First-principles data

r2SCAN gives Hf3ZrN in Cm a root-mean-square Fermi velocity of 2.39 10⁵ m/s, a plasma frequency along a of 1.94 eV, a plasma frequency along b of 1.20 eV and a plasma frequency along c of 1.03 eV.

r2SCAN gives Y3MnAu5 in R-3 a mean Bader charge (Y) of 1.82 e, a mean Bader charge (Mn) of 0.87 e and a mean Bader charge (Au) of -1.26 e.

r²SCAN+rVV10 predicts that Cu2HgGeTeSe3 in Cm has a bulk over shear modulus of 2.73, a longitudinal sound speed of 3.78 km/s, a transverse sound speed of 1.88 km/s, a mean sound speed of 2.10 km/s, a Debye temperature of 217 K and a minimum lattice thermal conductivity of 0.50 W/(m K).

r2SCAN predicts that Sr3AsP in P21/c has an energy of formation of -1.28 eV/atom.

r2SCAN gives MgOsF6 in R-3 a field gradient Vzz (Mg) of -0.59 ×10²¹ V/m², a field gradient's asymmetry (Mg) of 0.31, a quadrupole coupling size (Mg) of 2.85 MHz, a highest NQR line (Mg) of 0.839 MHz, a field gradient Vzz (F) of 15.0 ×10²¹ V/m² and a field gradient's asymmetry (F) of 0.22.

r²SCAN+rVV10 and r²SCAN predicts that BaSrTe2 in R-3m has a strongest infrared line of 112 cm-1, a strongest infrared line's intensity of 374 km/mol, a total infrared intensity of 598 km/mol and a highest polar longitudinal frequency of 157 cm-1.

r2SCAN predicts that Pd8Sn2Te in I4/mmm has a plasma frequency of 4.49 eV, a rms Fermi velocity of 5.77 ×10⁵ m/s, a resistivity times mean free path of 15.6 ×10⁻¹⁶ Ω m², a lowest plasma frequency of 4.21 eV, a highest plasma frequency of 5.02 eV and a resistivity times mean free path along best axis of 14.2 ×10⁻¹⁶ Ω m².

r2SCAN predicts that Nb2FeB2 in P4/mbm has a net moment of 0.00 μB/atom.

r2SCAN gives ZrAuZn in P-62m an interband ε2 (0.5 eV) of 48, an interband ε2 (0.75 eV) of 24, an interband ε2 (1 eV) of 24, an interband ε2 (1.25 eV) of 31, an interband ε2 (1.5 eV) of 32 and an interband ε2 (2 eV) of 29.

PBEsol predicts that Cu2HgSnSSe3 in Amm2 has a density of states within about 0.4 eV of the Fermi level of 0.317 states/eV per atom and an energy relative to the Cm order of 44.71 meV/atom.

r2SCAN predicts that ordered Mg0.5Hg0.5SiP2 in I-4 (remark: signs depend on the cell's orientation) has an ions' part of the Pockels coefficient (r63) of 0.42 pm/V, an ions' part of the Pockels coefficient (r41) of 0.26 pm/V, an ions' part of the Pockels coefficient (r13) of -0.10 pm/V and an ions' part of the Pockels coefficient (r51) of 0.01 pm/V.

r²SCAN with the coupling to phonons gives Ti4VC5 in C2/m a Sommerfeld coefficient γ in r2SCAN, with any correction for spin-orbit coupling of 7.60 mJ/(mol K²).